Computed values

formula	symmetry	case	method	remark	result
ScY$_3$O$_6$	Ia$\bar{3}$	positive charge carriers (holes)	r²SCAN + spin-orbit coupling	The holes are so heavy that they may hop rather than move in bands, which the calculation assumes	Seebeck coefficient at room temperature and a carrier concentration of 1e+18 cm⁻³ 763 μV/K; Seebeck coefficient at room temperature and a carrier concentration of 1e+19 cm⁻³ 564 μV/K; Seebeck coefficient at room temperature and a carrier concentration of 1e+20 cm⁻³ 366 μV/K; Seebeck coefficient at room temperature and a carrier concentration of 1e+21 cm⁻³ 169 μV/K
Rb$_2$U$_3$O$_{14}$Te$_2$	P$\bar{1}$	electron transport	r²SCAN + spin-orbit coupling	The electrons are so heavy that they may hop rather than move in bands, which the calculation assumes	Seebeck coefficient at room temperature and a carrier concentration of 1e+18 cm⁻³ -799 μV/K; Seebeck coefficient at room temperature and a carrier concentration of 1e+19 cm⁻³ -601 μV/K; Seebeck coefficient at room temperature and a carrier concentration of 1e+20 cm⁻³ -402 μV/K; Seebeck coefficient at room temperature and a carrier concentration of 1e+21 cm⁻³ -207 μV/K
CaTe2O5	P21/c	holes	r²SCAN + spin-orbit coupling	The holes are so heavy that they may hop rather than move in bands, which the calculation assumes	Seebeck coefficient at room temperature and a carrier concentration of 1e+18 cm⁻³ 677 μV/K; Seebeck coefficient at room temperature and a carrier concentration of 1e+19 cm⁻³ 478 μV/K; Seebeck coefficient at room temperature and a carrier concentration of 1e+20 cm⁻³ 282 μV/K
TlF$_3$	Pnma	positive charge carriers (holes)	r²SCAN + spin-orbit coupling	The holes are so heavy that they may hop rather than move in bands, which the calculation assumes	Seebeck coefficient at room temperature and a carrier concentration of 1e+18 cm⁻³ 832 μV/K; Seebeck coefficient at room temperature and a carrier concentration of 1e+19 cm⁻³ 633 μV/K; Seebeck coefficient at room temperature and a carrier concentration of 1e+20 cm⁻³ 435 μV/K; Seebeck coefficient at room temperature and a carrier concentration of 1e+21 cm⁻³ 237 μV/K
AlB2-type ZrB$_2$	-	electron transport	HSE06 + spin-orbit coupling	-	Seebeck coefficient at room temperature and a carrier concentration of 1e+18 cm⁻³ -10 μV/K; Seebeck coefficient at room temperature and a carrier concentration of 1e+19 cm⁻³ -10 μV/K; Seebeck coefficient at room temperature and a carrier concentration of 1e+20 cm⁻³ -10 μV/K; Seebeck coefficient at room temperature and a carrier concentration of 1e+21 cm⁻³ -8 μV/K
RbBO$_2$	R$\bar{3}$c	positive charge carriers (holes)	HSE06 + spin-orbit coupling	The holes are so heavy that they may hop rather than move in bands, which the calculation assumes	Seebeck coefficient at room temperature and a carrier concentration of 1e+18 cm⁻³ 735 μV/K; Seebeck coefficient at room temperature and a carrier concentration of 1e+19 cm⁻³ 537 μV/K; Seebeck coefficient at room temperature and a carrier concentration of 1e+20 cm⁻³ 341 μV/K; Seebeck coefficient at room temperature and a carrier concentration of 1e+21 cm⁻³ 161 μV/K
TeO$_3$	Pnma	positive charge carriers (holes)	r²SCAN + spin-orbit coupling	-	Seebeck coefficient at room temperature and a carrier concentration of 1e+18 cm⁻³ 716 μV/K; Seebeck coefficient at room temperature and a carrier concentration of 1e+19 cm⁻³ 518 μV/K; Seebeck coefficient at room temperature and a carrier concentration of 1e+20 cm⁻³ 323 μV/K; Seebeck coefficient at room temperature and a carrier concentration of 1e+21 cm⁻³ 148 μV/K
YBaS$_2$F	P4/mmm	positive charge carriers (holes)	r²SCAN + spin-orbit coupling	-	Seebeck coefficient at room temperature and a carrier concentration of 1e+18 cm⁻³ 470 μV/K; Seebeck coefficient at room temperature and a carrier concentration of 1e+19 cm⁻³ 276 μV/K; Seebeck coefficient at room temperature and a carrier concentration of 1e+20 cm⁻³ 113 μV/K; Seebeck coefficient at room temperature and a carrier concentration of 1e+21 cm⁻³ 52 μV/K
Sr2TaN3	Cmc21	holes	r²SCAN + spin-orbit coupling	-	Seebeck coefficient at room temperature and a carrier concentration of 1e+18 cm⁻³ 689 μV/K; Seebeck coefficient at room temperature and a carrier concentration of 1e+19 cm⁻³ 491 μV/K; Seebeck coefficient at room temperature and a carrier concentration of 1e+20 cm⁻³ 296 μV/K; Seebeck coefficient at room temperature and a carrier concentration of 1e+21 cm⁻³ 127 μV/K
La4O4Se2S	Amm2	electrons	r²SCAN + spin-orbit coupling	-	Seebeck coefficient at room temperature and a carrier concentration of 1e+18 cm⁻³ -482 μV/K; Seebeck coefficient at room temperature and a carrier concentration of 1e+19 cm⁻³ -289 μV/K; Seebeck coefficient at room temperature and a carrier concentration of 1e+20 cm⁻³ -131 μV/K; Seebeck coefficient at room temperature and a carrier concentration of 1e+21 cm⁻³ -41 μV/K
AlYSi	Cmcm	positive charge carriers (holes)	r²SCAN + spin-orbit coupling	The undoped crystal's own electrons and holes change the coefficient by 10 μV/K or more up to 10²¹ per cm³ at 300 K, up to 10²¹ at 600 K and up to 10²¹ at 900 K, and the second set's often at heavier doping and lower temperature too. Those values hang on the overlap, and on giving electrons and holes the same relaxation time. r2SCAN can close a real gap	Seebeck coefficient at room temperature and a carrier concentration of 1e+18 cm⁻³ 4 μV/K; Seebeck coefficient at room temperature and a carrier concentration of 1e+19 cm⁻³ 4 μV/K; Seebeck coefficient at room temperature and a carrier concentration of 1e+20 cm⁻³ 4 μV/K; Seebeck coefficient at room temperature and a carrier concentration of 1e+21 cm⁻³ 3 μV/K
Ge$_5$Se$_4$S	C2/m	positive charge carriers (holes)	HSE06 + spin-orbit coupling	-	Seebeck coefficient at room temperature and a carrier concentration of 1e+18 cm⁻³ 218 μV/K; Seebeck coefficient at room temperature and a carrier concentration of 1e+19 cm⁻³ 89 μV/K; Seebeck coefficient at room temperature and a carrier concentration of 1e+20 cm⁻³ 38 μV/K
Ba2InGaS5	Cmc21	holes	HSE06 + spin-orbit coupling	-	Seebeck coefficient at room temperature and a carrier concentration of 1e+18 cm⁻³ 536 μV/K; Seebeck coefficient at room temperature and a carrier concentration of 1e+19 cm⁻³ 341 μV/K; Seebeck coefficient at room temperature and a carrier concentration of 1e+20 cm⁻³ 168 μV/K; Seebeck coefficient at room temperature and a carrier concentration of 1e+21 cm⁻³ 62 μV/K
Sb$_2$S$_3$	C2/m	electron transport	HSE06 + spin-orbit coupling	-	Seebeck coefficient at room temperature and a carrier concentration of 1e+18 cm⁻³ -482 μV/K; Seebeck coefficient at room temperature and a carrier concentration of 1e+19 cm⁻³ -289 μV/K; Seebeck coefficient at room temperature and a carrier concentration of 1e+20 cm⁻³ -124 μV/K; Seebeck coefficient at room temperature and a carrier concentration of 1e+21 cm⁻³ -17 μV/K
Fe$_4$TiSi$_3$	P4/mmm	electron transport	r²SCAN + spin-orbit coupling	The undoped crystal's own electrons and holes change the coefficient by 10 μV/K or more up to 10²⁰ per cm³ at 300 K, up to 10²¹ at 600 K and up to 10²¹ at 900 K, and the second set's often at heavier doping and lower temperature too. Those values, of which some even have their sign reversed, hang on the gap, and on giving electrons and holes the same relaxation time. HSE06 gives these bands a gap of 1.10 eV	Seebeck coefficient at room temperature and a carrier concentration of 1e+18 cm⁻³ 193 μV/K; Seebeck coefficient at room temperature and a carrier concentration of 1e+19 cm⁻³ -89 μV/K; Seebeck coefficient at room temperature and a carrier concentration of 1e+20 cm⁻³ -385 μV/K; Seebeck coefficient at room temperature and a carrier concentration of 1e+21 cm⁻³ -203 μV/K
Rb$_2$TeSe$_4$	C2/m	electron transport	HSE06 + spin-orbit coupling	-	Seebeck coefficient at room temperature and a carrier concentration of 1e+18 cm⁻³ -533 μV/K; Seebeck coefficient at room temperature and a carrier concentration of 1e+19 cm⁻³ -336 μV/K; Seebeck coefficient at room temperature and a carrier concentration of 1e+20 cm⁻³ -151 μV/K; Seebeck coefficient at room temperature and a carrier concentration of 1e+21 cm⁻³ -52 μV/K
scheelite-type SrMoO4	I41/a	electrons	r²SCAN + spin-orbit coupling	-	Seebeck coefficient at room temperature and a carrier concentration of 1e+18 cm⁻³ -627 μV/K; Seebeck coefficient at room temperature and a carrier concentration of 1e+19 cm⁻³ -430 μV/K; Seebeck coefficient at room temperature and a carrier concentration of 1e+20 cm⁻³ -237 μV/K; Seebeck coefficient at room temperature and a carrier concentration of 1e+21 cm⁻³ -82 μV/K
InAgTeS	Cc	electron transport	r²SCAN + spin-orbit coupling	The undoped crystal's own electrons and holes change the coefficient by 10 μV/K or more up to 10¹⁸ per cm³ at 900 K, and the second set's often at heavier doping and lower temperature too. Those values hang on the gap, and on giving electrons and holes the same relaxation time. r2SCAN usually makes a gap too narrow. HSE06 gives these bands a gap of 1.09 eV	Seebeck coefficient at room temperature and a carrier concentration of 1e+18 cm⁻³ -209 μV/K; Seebeck coefficient at room temperature and a carrier concentration of 1e+19 cm⁻³ -71 μV/K; Seebeck coefficient at room temperature and a carrier concentration of 1e+20 cm⁻³ -22 μV/K
AgAsIn$_2$Te$_2$	I$\bar{4}$m2	holes in the valence band	r²SCAN + spin-orbit coupling	The undoped crystal's own electrons and holes change the coefficient by 10 μV/K or more up to 10¹⁹ per cm³ at 300 K, up to 10¹⁹ at 600 K and up to 10²⁰ at 900 K, and the second set's often at heavier doping and lower temperature too. Those values, of which some even have their sign reversed, hang on the gap, and on giving electrons and holes the same relaxation time. r2SCAN usually makes a gap too narrow. HSE06 gives these bands a gap of 0.34 eV	Seebeck coefficient at room temperature and a carrier concentration of 1e+18 cm⁻³ 52 μV/K; Seebeck coefficient at room temperature and a carrier concentration of 1e+19 cm⁻³ 198 μV/K; Seebeck coefficient at room temperature and a carrier concentration of 1e+20 cm⁻³ 110 μV/K; Seebeck coefficient at room temperature and a carrier concentration of 1e+21 cm⁻³ 54 μV/K
K$_2$C$_2$O$_4$·H$_2$O	C2/c	electron transport	HSE06 + spin-orbit coupling	The electrons are so heavy that they may hop rather than move in bands, which the calculation assumes	Seebeck coefficient at room temperature and a carrier concentration of 1e+18 cm⁻³ -741 μV/K; Seebeck coefficient at room temperature and a carrier concentration of 1e+19 cm⁻³ -543 μV/K; Seebeck coefficient at room temperature and a carrier concentration of 1e+20 cm⁻³ -344 μV/K; Seebeck coefficient at room temperature and a carrier concentration of 1e+21 cm⁻³ -143 μV/K
GaC$_4$N$_2$H$_4$Cl$_3$	C2/c	positive charge carriers (holes)	r²SCAN + spin-orbit coupling	-	Seebeck coefficient at room temperature and a carrier concentration of 1e+18 cm⁻³ 721 μV/K; Seebeck coefficient at room temperature and a carrier concentration of 1e+19 cm⁻³ 523 μV/K; Seebeck coefficient at room temperature and a carrier concentration of 1e+20 cm⁻³ 325 μV/K; Seebeck coefficient at room temperature and a carrier concentration of 1e+21 cm⁻³ 131 μV/K
SrHgO2	R-3m	holes	HSE06 + spin-orbit coupling	-	Seebeck coefficient at room temperature and a carrier concentration of 1e+18 cm⁻³ 578 μV/K; Seebeck coefficient at room temperature and a carrier concentration of 1e+19 cm⁻³ 382 μV/K; Seebeck coefficient at room temperature and a carrier concentration of 1e+20 cm⁻³ 206 μV/K; Seebeck coefficient at room temperature and a carrier concentration of 1e+21 cm⁻³ 107 μV/K
defect chalcopyrite Ga$_2$ZnTe$_4$	-	positive charge carriers (holes)	r²SCAN + spin-orbit coupling	-	Seebeck coefficient at room temperature and a carrier concentration of 1e+18 cm⁻³ 439 μV/K; Seebeck coefficient at room temperature and a carrier concentration of 1e+19 cm⁻³ 257 μV/K; Seebeck coefficient at room temperature and a carrier concentration of 1e+20 cm⁻³ 111 μV/K; Seebeck coefficient at room temperature and a carrier concentration of 1e+21 cm⁻³ 34 μV/K
MgZn2N2	P-3m1	electrons	r²SCAN + spin-orbit coupling	The undoped crystal's own electrons and holes change the coefficient by 10 μV/K or more up to 10¹⁸ per cm³ at 900 K, and the second set's often at heavier doping and lower temperature too. Those values hang on the gap, and on giving electrons and holes the same relaxation time. r2SCAN usually makes a gap too narrow. HSE06 gives these bands a gap of 1.45 eV	Seebeck coefficient at room temperature and a carrier concentration of 1e+18 cm⁻³ -216 μV/K; Seebeck coefficient at room temperature and a carrier concentration of 1e+19 cm⁻³ -75 μV/K; Seebeck coefficient at room temperature and a carrier concentration of 1e+20 cm⁻³ -24 μV/K
HgMgSe$_2$	R3m	positive charge carriers (holes)	r²SCAN + spin-orbit coupling	The undoped crystal's own electrons and holes change the coefficient by 10 μV/K or more up to 10¹⁸ per cm³ at 600 K and up to 10¹⁹ at 900 K, and the second set's often at heavier doping and lower temperature too. Those values, of which some even have their sign reversed, hang on the gap, and on giving electrons and holes the same relaxation time. r2SCAN usually makes a gap too narrow. HSE06 gives these bands a gap of 1.00 eV	Seebeck coefficient at room temperature and a carrier concentration of 1e+18 cm⁻³ 464 μV/K; Seebeck coefficient at room temperature and a carrier concentration of 1e+19 cm⁻³ 278 μV/K; Seebeck coefficient at room temperature and a carrier concentration of 1e+20 cm⁻³ 139 μV/K; Seebeck coefficient at room temperature and a carrier concentration of 1e+21 cm⁻³ 47 μV/K
TiMg$_6$O$_8$	Fm$\bar{3}$m	positive charge carriers (holes)	r²SCAN + spin-orbit coupling	-	Seebeck coefficient at room temperature and a carrier concentration of 1e+18 cm⁻³ 792 μV/K; Seebeck coefficient at room temperature and a carrier concentration of 1e+19 cm⁻³ 594 μV/K; Seebeck coefficient at room temperature and a carrier concentration of 1e+20 cm⁻³ 396 μV/K; Seebeck coefficient at room temperature and a carrier concentration of 1e+21 cm⁻³ 203 μV/K
BaAgTeF	P4/nmm	holes	HSE06 + spin-orbit coupling	-	Seebeck coefficient at room temperature and a carrier concentration of 1e+18 cm⁻³ 483 μV/K; Seebeck coefficient at room temperature and a carrier concentration of 1e+19 cm⁻³ 286 μV/K; Seebeck coefficient at room temperature and a carrier concentration of 1e+20 cm⁻³ 101 μV/K; Seebeck coefficient at room temperature and a carrier concentration of 1e+21 cm⁻³ 28 μV/K
KSbO$_2$	C2/c	positive charge carriers (holes)	HSE06 + spin-orbit coupling	-	Seebeck coefficient at room temperature and a carrier concentration of 1e+18 cm⁻³ 675 μV/K; Seebeck coefficient at room temperature and a carrier concentration of 1e+19 cm⁻³ 477 μV/K; Seebeck coefficient at room temperature and a carrier concentration of 1e+20 cm⁻³ 281 μV/K; Seebeck coefficient at room temperature and a carrier concentration of 1e+21 cm⁻³ 110 μV/K
Zn$_5$Se$_4$S	R3m	positive charge carriers (holes)	r²SCAN + spin-orbit coupling	-	Seebeck coefficient at room temperature and a carrier concentration of 1e+18 cm⁻³ 442 μV/K; Seebeck coefficient at room temperature and a carrier concentration of 1e+19 cm⁻³ 252 μV/K; Seebeck coefficient at room temperature and a carrier concentration of 1e+20 cm⁻³ 106 μV/K; Seebeck coefficient at room temperature and a carrier concentration of 1e+21 cm⁻³ 44 μV/K
Sr3Nb2O8	R-3m	electrons	HSE06 + spin-orbit coupling	-	Seebeck coefficient at room temperature and a carrier concentration of 1e+18 cm⁻³ -389 μV/K; Seebeck coefficient at room temperature and a carrier concentration of 1e+19 cm⁻³ -200 μV/K; Seebeck coefficient at room temperature and a carrier concentration of 1e+20 cm⁻³ -60 μV/K
SmAsO$_4$	I4$_1$/amd	positive charge carriers (holes)	r²SCAN + spin-orbit coupling	-	Seebeck coefficient at room temperature and a carrier concentration of 1e+18 cm⁻³ 779 μV/K; Seebeck coefficient at room temperature and a carrier concentration of 1e+19 cm⁻³ 581 μV/K; Seebeck coefficient at room temperature and a carrier concentration of 1e+20 cm⁻³ 383 μV/K; Seebeck coefficient at room temperature and a carrier concentration of 1e+21 cm⁻³ 188 μV/K
HfIn$_3$F$_7$	Cm	electron transport	HSE06 + spin-orbit coupling	-	Seebeck coefficient at room temperature and a carrier concentration of 1e+18 cm⁻³ -526 μV/K; Seebeck coefficient at room temperature and a carrier concentration of 1e+19 cm⁻³ -329 μV/K; Seebeck coefficient at room temperature and a carrier concentration of 1e+20 cm⁻³ -141 μV/K; Seebeck coefficient at room temperature and a carrier concentration of 1e+21 cm⁻³ -32 μV/K